HSE06 run on O6 Rh2 Sr1 (P3̄1m) finished: calculated band gap = 1.08 eV